Simulation summary

In₂CaBa₂P₄ (C2/m, No. 12)
functional: r2SCAN+rVV10
mean Bader charge on barium atoms: 1.37 e
mean Bader charge on calcium atoms: 1.43 e
mean Bader charge on indium atoms: 0.78 e
mean Bader charge on phosphorus atoms: -1.43 e

Pd₂SrP (Pnma, No. 62)
functional: DFT-r2SCAN
mean Bader charge on strontium atoms: 1.37 e
mean Bader charge on palladium atoms: -0.38 e
mean Bader charge on phosphorus atoms: -0.60 e

Mo₃Nb₂ (P4/mmm, No. 123)
functional: DFT-r2SCAN
mean Bader charge on niobium atoms: 0.59 e
mean Bader charge on molybdenum atoms: -0.39 e

La2Rh4Sn3As (P-4m2)
functional: DFT-r2SCAN
mean Bader charge on lanthanum atoms: 1.61 e
mean Bader charge on rhodium atoms: -0.88 e
mean Bader charge on tin atoms: 0.24 e
mean Bader charge on arsenic atoms: -0.41 e

Ac₃LiB₂O₈ (P-3m1, No. 164)
functional: DFT-r2SCAN
mean Bader charge on lithium atoms: 0.91 e
mean Bader charge on actinium atoms: 2.28 e
mean Bader charge on boron atoms: 2.40 e
mean Bader charge on oxygen atoms: -1.57 e

SrSiN2 (P21/c)
functional: DFT-r2SCAN
mean Bader charge on strontium atoms: 1.54 e
mean Bader charge on silicon atoms: 3.15 e
mean Bader charge on nitrogen atoms: -2.34 e

In₂MgY₂ (P4/mbm, No. 127)
functional: DFT-r2SCAN
mean Bader charge on yttrium atoms: 1.50 e
mean Bader charge on magnesium atoms: 1.12 e
mean Bader charge on indium atoms: -2.07 e

AlIr₂MgLa₂ (Ibam, No. 72)
functional: DFT-r2SCAN
mean Bader charge on lanthanum atoms: 1.35 e
mean Bader charge on magnesium atoms: 1.52 e
mean Bader charge on iridium atoms: -2.93 e
mean Bader charge on aluminum atoms: 1.63 e

NbFrSe₃ (P6₃mc, No. 186)
functional: r2SCAN+rVV10
mean Bader charge on francium atoms: 0.83 e
mean Bader charge on niobium atoms: 1.72 e
mean Bader charge on selenium atoms: -0.85 e

Ga₂AgIr₂MnTi₂ (P-4m2, No. 115)
functional: DFT-r2SCAN
mean Bader charge on titanium atoms: 1.43 e
mean Bader charge on manganese atoms: 0.33 e
mean Bader charge on iridium atoms: -1.70 e
mean Bader charge on silver atoms: -0.31 e
mean Bader charge on gallium atoms: 0.26 e

RhMgSc₂ (P4/mmm, No. 123)
functional: DFT-r2SCAN
mean Bader charge on scandium atoms: 1.35 e
mean Bader charge on magnesium atoms: -0.17 e
mean Bader charge on rhodium atoms: -2.53 e

Sn₂PdLa₈ (C2/m, No. 12)
functional: DFT-r2SCAN
mean Bader charge on lanthanum atoms: 0.73 e
mean Bader charge on palladium atoms: -2.07 e
mean Bader charge on tin atoms: -1.90 e

U₅Rb₄O₁₆Cl₂ (P2₁/c, No. 14)
functional: DFT-r2SCAN
mean Bader charge on rubidium atoms: 0.89 e
mean Bader charge on uranium atoms: 3.01 e
mean Bader charge on oxygen atoms: -1.07 e
mean Bader charge on chlorine atoms: -0.72 e

Ag2Al2Te3Se (C2)
functional: r2SCAN+rVV10
mean Bader charge on silver atoms: 0.21 e
mean Bader charge on aluminum atoms: 2.06 e
mean Bader charge on tellurium atoms: -1.08 e
mean Bader charge on selenium atoms: -1.28 e

Co₄Y₃Ge₄ (I-43m, No. 217)
functional: DFT-r2SCAN
mean Bader charge on yttrium atoms: 1.63 e
mean Bader charge on cobalt atoms: -0.40 e
mean Bader charge on germanium atoms: -0.82 e

GaBe₂CuS₄ (I-42m, No. 121)
functional: DFT-r2SCAN
mean Bader charge on copper atoms: 0.51 e
mean Bader charge on beryllium atoms: 1.68 e
mean Bader charge on gallium atoms: 1.32 e
mean Bader charge on sulfur atoms: -1.29 e

V6ReOs (P4/mmm)
functional: DFT-r2SCAN
mean Bader charge on vanadium atoms: 0.70 e
mean Bader charge on rhenium atoms: -1.96 e
mean Bader charge on osmium atoms: -2.24 e

TcCu₂KBr₈ (P-1, No. 2)
functional: r2SCAN+U+rVV10
mean Bader charge on potassium atoms: 0.87 e
mean Bader charge on copper atoms: 0.67 e
mean Bader charge on technetium atoms: 1.41 e
mean Bader charge on bromine atoms: -0.45 e

CdKRbF₄ (I4mm, No. 107)
functional: DFT-r2SCAN
mean Bader charge on rubidium atoms: 0.90 e
mean Bader charge on potassium atoms: 0.90 e
mean Bader charge on cadmium atoms: 1.47 e
mean Bader charge on fluorine atoms: -0.82 e

ZnNi₂La (R-3m, No. 166)
functional: DFT-r2SCAN
mean Bader charge on lanthanum atoms: 1.36 e
mean Bader charge on nickel atoms: -0.62 e
mean Bader charge on zinc atoms: -0.12 e

Fe₃NiBa₄O₁₂ (R-3m, No. 166)
functional: r2SCAN+U
mean Bader charge on barium atoms: 1.62 e
mean Bader charge on nickel atoms: 1.49 e
mean Bader charge on iron atoms: 1.93 e
mean Bader charge on oxygen atoms: -1.14 e

Bi₂CuTi₈ (C2/m, No. 12)
functional: DFT-r2SCAN
mean Bader charge on titanium atoms: 0.52 e
mean Bader charge on copper atoms: -1.28 e
mean Bader charge on bismuth atoms: -1.43 e

Sr3IBr5 (Cmmm)
functional: r2SCAN+rVV10
mean Bader charge on strontium atoms: 1.60 e
mean Bader charge on iodine atoms: -0.77 e
mean Bader charge on bromine atoms: -0.81 e

Ga₃Y₂Si₂ (C2/m, No. 12)
functional: DFT-r2SCAN
mean Bader charge on yttrium atoms: 1.55 e
mean Bader charge on gallium atoms: -0.34 e
mean Bader charge on silicon atoms: -1.04 e

GaY₅S₉ (P-1, No. 2)
functional: r2SCAN+rVV10
mean Bader charge on yttrium atoms: 2.04 e
mean Bader charge on gallium atoms: 1.36 e
mean Bader charge on sulfur atoms: -1.28 e

ZnBi (P63/mmc)
functional: r2SCAN+rVV10
mean Bader charge on zinc atoms: 0.09 e
mean Bader charge on bismuth atoms: -0.09 e

NiFe₂P₂O₈ (P2₁/c, No. 14)
functional: r2SCAN+U
mean Bader charge on nickel atoms: 1.38 e
mean Bader charge on iron atoms: 1.54 e
mean Bader charge on phosphorus atoms: 3.86 e
mean Bader charge on oxygen atoms: -1.52 e

cattiite (Mg₃(PO₄)₂·22H₂O)
functional: r2SCAN+rVV10
mean Bader charge on magnesium atoms: 1.78 e
mean Bader charge on hydrogen atoms: 0.64 e
mean Bader charge on phosphorus atoms: 3.86 e
mean Bader charge on oxygen atoms: -1.37 e

C₁₂H₈CoN₄O₂ (P2₁/c, No. 14)
functional: r2SCAN+rVV10
mean Bader charge on cobalt atoms: 1.35 e
mean Bader charge on carbon atoms: 0.41 e
mean Bader charge on oxygen atoms: -1.23 e
mean Bader charge on nitrogen atoms: -1.11 e
mean Bader charge on hydrogen atoms: 0.08 e

C₁₃H₁₉NO₄S (P2₁, No. 4)
functional: r2SCAN+rVV10
mean Bader charge on carbon atoms: 0.20 e
mean Bader charge on hydrogen atoms: 0.04 e
mean Bader charge on oxygen atoms: -1.26 e
mean Bader charge on nitrogen atoms: -1.33 e
mean Bader charge on sulfur atoms: 3.05 e

Pt₃RhBa₂As₄ (P-4m2, No. 115)
functional: DFT-r2SCAN
mean Bader charge on barium atoms: 1.31 e
mean Bader charge on rhodium atoms: -0.26 e
mean Bader charge on platinum atoms: -0.66 e
mean Bader charge on arsenic atoms: -0.10 e

C₁₉H₁₆BrP (P2₁, No. 4)
functional: r2SCAN+rVV10
mean Bader charge on carbon atoms: -0.09 e
mean Bader charge on hydrogen atoms: 0.01 e
mean Bader charge on phosphorus atoms: 1.56 e
mean Bader charge on bromine atoms: -0.11 e